Task: estimate the r2SCAN result for Sc3Se2S in Immm.
Answer: density of states at the Fermi level 0.50 per eV per atom

Task: estimate the r2SCAN result for Ca3Pd2Pt in P4/mmm.
Answer: mean atoms-in-molecules (AIM) charge on Ca 1.35 e, mean atoms-in-molecules (AIM) charge on Pd -1.27 e and mean atoms-in-molecules (AIM) charge on Pt -1.50 e

Q: What does LDA give for K2SCl6 in Fm-3m?
A: The volume is 23 Å³/atom.

Task: estimate the WC result for Zn6SSe5 in P3m1.
Answer: calculated band gap 1.2 eV

Q: What does HSE06 give for Ba4Sr4PbFe4Hf2O16Br6 in P2/m (remark: without spin-orbit coupling)?
A: The HSE06 hole complexity factor is 2.2, the hole mass mh along the lowest-mass direction with the HSE06 hybrid functional is 0.95 m_0, the smallest HSE06 direct gap between the top two valence bands near the band edge is 0.09 eV, the assured HSE06 complexity factor for holes is 2.2 and the assured hole density-of-states effective mass (HSE06) is 2.48 m_0.

Task: estimate the r2SCAN+rVV10 result for La2PbI2 in R-3m (-1% biaxial strain parallel to (001)).
Answer: harmonic mean of the directional hole effective masses 0.628 m_0, E_strain 1.469 meV atom⁻¹ and ⟨σ∥⟩ (tension positive) -0.577 GPa

Q: What does WC give for Mn3CoNi4 in P4/mmm (+3% biaxial strain parallel to (001))?
A: The net spin moment is 1.2 μB/atom.

Q: What does WC give for AlW4 in I4/m?
A: The electronic DOS in a window of about ±0.2 eV centered on the Fermi energy is 0.491 states/eV per atom.

Task: estimate the HSE06 + spin-orbit coupling result for electrons in α-Si3N4.
Answer: absolute Seebeck coefficient S(T = 300 K) at doping level N = 1e+18 cm⁻³ -520 μV/K, absolute Seebeck coefficient S(T = 300 K) at doping level N = 1e+19 cm⁻³ -324 μV/K, absolute Seebeck coefficient S(T = 300 K) at doping level N = 1e+20 cm⁻³ -145 μV/K and absolute Seebeck coefficient S(T = 300 K) at doping level N = 1e+21 cm⁻³ -48 μV/K

Q: What does r2SCAN give for Y3CSe2 in Fddd?
A: The ωp is 3.07 eV, the root-mean-square Fermi velocity is 5.34 ×10⁵ m/s, the product of electrical resistivity ρ and carrier mean free path λ is 29.8 ×10⁻¹⁶ Ω m², the lowest free-carrier plasma energy is 2.79 eV, the largest intraband plasma frequency is 3.26 eV and the ρλ product along the best axis is 26.3 ×10⁻¹⁶ Ω m².

Q: What does r2SCAN+rVV10 give for K3NdP2S8 in P21/c?
A: The me* (23° from [100]) is 0.69 m_0 and the electron effective mass me* at 21° to [10−1] is 1.3 m_0.

Task: estimate the r2SCAN+U+rVV10 shifted to the HSE06 gap result for KMn2VCl8 in C2/m.
Answer: calculated onset–gap separation (E_onset − E_gap) 0.08 eV, photon energy at which the direct absorption coefficient reaches 10 μm⁻¹ 4.80 eV, α_direct at λ = 589 nm 0.00 per μm and photovoltaic efficiency limit of a 0.5 μm film from direct optical transitions 5.1 %

Task: estimate the HSE06 + spin-orbit coupling result for Sr3SnSe4 in Pmm2.
Answer: undoped Seebeck coefficient at 600 K in the density-of-states scattering model -224 μV/K and undoped Seebeck coefficient at 900 K in the density-of-states scattering model -198 μV/K

Task: estimate the r2SCAN+U result for BaSrCoWO6 in R3m.
Answer: unsigned on-site spin magnetic moment (Co, w/ SOC) 2.63 μ_B

Task: estimate the r2SCAN+U result for Ni2MnF6 in P-31m.
Answer: magnetization 0.11 T

Task: estimate the HSE06 result for Gd3AuO6 in P-1.
Answer: calculated band gap 3.5 eV

Q: What does r2SCAN give for MgZrTi in P4/nmm?
A: The density of states at the Fermi level is 0.98 per eV per atom.

Task: estimate the r2SCAN result for Ni3GeSe2S2 in C2.
Answer: bandgap pressure coefficient αP -20.4 meV/GPa, calculated slope of Eg versus the natural logarithm of volume 1.51 eV, calculated direct-gap volume deformation potential aV 1.60 eV, slope of ln(magnetic moment) vs. ln(volume) 1.47 and incompressibility K 74.3 GPa

Task: estimate the r2SCAN result for BiHfIrO6 in P-31c (at 300 K).
Answer: frequency below which phonons contribute 50% of κL in 100 nm grains 49 cm^-1 and frequency below which phonons contribute 90% of κL in 100 nm grains 279 cm^-1

Q: What does r2SCAN give for a (10-10)-oriented AlB2-type ScB2 surface in P6/mmm (terminated by Sc over B and, on the other side, terminated by B over B)?
A: The mean surface energy γ is 3.33 J m⁻² and the average of the principal surface stresses (mean of both faces, tension positive) is 0.2 N/m.

Q: What does PBEsol give for La3SnO in Imm2?
A: The volume is 27 Å³/atom.

Task: estimate the r2SCAN result for Sr2NiIr3Sb4 in P-4m2.
Answer: mean atoms-in-molecules (AIM) charge on Sr 1.42 e, mean atoms-in-molecules (AIM) charge on Ni -0.16 e, mean atoms-in-molecules (AIM) charge on Ir -1.19 e and mean atoms-in-molecules (AIM) charge on Sb 0.22 e

Task: estimate the PBEsol+DMFT result for VIrMn in P63/mmc.
Answer: maximum dynamically screened moment of a d shell in the paramagnetic state 0.574 μ_B, maximum instantaneous local moment of a d shell 2.088 μ_B and quasiparticle mass renormalisation 1.445

Task: estimate the r2SCAN result for VAsTe in Immm.
Answer: As–As nearest-neighbor distance 2.47 Å, V–As nearest-neighbor distance 2.64 Å and V–Te nearest-neighbor distance 2.76 Å

Q: What does r2SCAN+rVV10 shifted to the HSE06 gap give for NaLiTeSe3 in P21/m?
A: The calculated onset–gap separation (E_onset − E_gap) is 0.27 eV, the photon energy at which the direct absorption coefficient reaches 10 μm⁻¹ is 1.88 eV, the α_direct at λ = 589 nm is 20 per μm and the photovoltaic efficiency limit of a 0.5 μm film from direct optical transitions is 24.9 %.

Task: estimate the r2SCAN result for Co3Cu in R-3m.
Answer: principal EFG component Vzz at the Cu site 0.04 ×10²¹ V/m², electric field gradient asymmetry η at the copper nucleus 0.00, unsigned quadrupole coupling constant (QCC) of Cu 0.220 MHz and highest pure quadrupole resonance frequency of copper 0.110 MHz

Task: estimate the r2SCAN+rVV10 result for the InN(0001)A/TlInTe2(110) interface.
Answer: ideal work of separation (W_sep) 0.93 J m⁻² and shortest nearest-neighbour distance across the interface 2.12 Å

Task: estimate the r2SCAN result for MgOs2O6 in P42/mnm.
Answer: density 8.55 g/cm³, decomposition energy (negative if stable) -74 meV atom⁻¹ and cohesive energy 5.47 eV per atom

Q: What does r2SCAN give for Au4InSn12 in Im-3?
A: The Au 5d PDOS at EF (states/eV/Au atom) is 0.037, the In 5s PDOS at EF (states/eV/In atom) is 0.064, the In 5p PDOS at EF (states/eV/In atom) is 0.14, the Sn 5s PDOS at EF (states/eV/Sn atom) is 0.040 and the Sn 5p PDOS at EF (states/eV/Sn atom) is 0.51.

Q: What does r2SCAN+rVV10 give for BaNiNpSe3 in Cmcm?
A: The density of states at the Fermi level is 0.40 per eV per atom.

Task: estimate the HSE06 result for Mn(SeO3)2 in P21/c.
Answer: magnitude of the largest Mn magnetic moment within atomic spheres 2.64 μ_B

Q: What does r2SCAN give for MnNi8Al2 in C2/m?
A: The calculated band gap is 0.0 eV.